Simulation summary

With r²SCAN+U, we obtain for the (10-10) surface of 2H-CuCrO2 (terminated by CuO2 over 2 Cr) an energy of occupied surface states above the valence band maximum of 0.41 eV, a lowest empty surface level below the bottom of the conduction band of 0.32 eV and a mean in-plane tensile surface stress of 0.8 N/m.